DFT results

Within r2SCAN+rVV10, Na2CuAuBr6 (space group Cm) (remark: the magnetic order is undecided) is found to have a net magnetic moment per formula unit of 0.00 μB.
Within r²SCAN, Mn3As2 (space group C2/m) is found to have a magnetic moment of 0.00 μB/formula unit.
Within r²SCAN, monoclinic Co-Pd-Pt-Ni compound Co2PdPtNi5 (space group #8) (remark: another spin order may be lower) is found to have a magnetic moment of 8.41 μB per formula unit.
triclinic Zr7TiO16 (zirconium titanium oxide) (space group #1) was studied in HSEsol, where its magnetic moment equals 0.00 μB/formula unit.
Hg3Fe4O6F6 (space group I-42m) was studied in r²SCAN, where its net magnetic moment equals 0.00 μB/formula unit.
Within r²SCAN, ZrPb8S (space group P3m1) is found to have a total magnetic moment per formula unit of 0.24 μB.
Within SCAN+rVV10, hexagonal Mn-Ti-Zr compound MnTiZr6 (space group #187) (remark: another spin order may be lower) is found to have a magnetic moment of 4.45 μB per formula unit.
Heusler Ni2MnSn (space group Fm-3m) was studied in optB88-vdW, where its net magnetic moment equals 4.02 μB/formula unit.
trigonal Cs4Hf5O12 (cesium hafnium oxide) (space group #164) was studied in r2SCANh, where its total magnetic moment per formula unit equals 0.00 μB.
Within r2SCAN+rVV10, rhombohedral La2PoI2 (space group #166) is found to have a net magnetic moment of 0.00 μB/formula unit.
tetragonal LaIrSi (lanthanum iridium silicide) (space group #129) was studied in r2SCAN+rVV10, where its net moment equals 0.00 μB per formula unit.
orthorhombic Si2Se (space group #74) was studied in r2SCAN+rVV10, where its net magnetic moment per formula unit equals 0.00 μB.
rhombohedral RbY2ThSb2Te2 (space group #166) was studied in r2SCAN+rVV10, where its net moment per formula unit equals 0.00 μB.
Within optB86b-vdW, V2SSe3 (space group P3m1) (remark: another spin order may be lower) is found to have a magnetic moment per formula unit of 1.62 μB.
Within r²SCAN, monoclinic InZr2TiN5 (indium zirconium titanium nitride) (space group #8) is found to have a net magnetic moment of 0.00 μB/formula unit.
Within HSE06+D3, rhombohedral ZnGaPS (space group #160) is found to have a total spin moment of 0.00 μB/formula unit.
Within r²SCAN, tetragonal K2NaInBr4 (potassium sodium indium bromide) (space group #123) is found to have a magnetic moment per formula unit of 0.00 μB.
cubic Fe-Pt compound FePt (space group #221) was studied in GGA-PBE (remark: not the ground state), where its net magnetic moment equals 3.40 μB per formula unit.
Within GGA-PBE, Fe4Co5Ni (space group Cmmm) (remark: another spin order may be lower) is found to have a net magnetic moment of 19.59 μB/formula unit.
monoclinic NiCo8Rh15S32 (nickel cobalt rhodium sulfide) (space group #12) was studied in HSE (remark: the magnetic order is undecided), where its magnetic moment equals 1.00 μB/formula unit.
Ac3Pt4Ge4 (space group C2/m) was studied in r²SCAN, where its total spin moment equals 0.00 μB/formula unit.
tetragonal SrCo2AsP (space group #107) was studied in r²SCAN, where its net magnetic moment equals 1.18 μB per formula unit.
Within DFT-LDA, tetragonal Hf2Ir2Co2SnAl (space group #115) (remark: another spin order may be lower) is found to have a net moment per formula unit of 2.21 μB.
tetragonal AgCu2SbTe4 (space group #121) was studied in r2SCAN+rVV10, where its magnetic moment equals 0.00 μB/formula unit.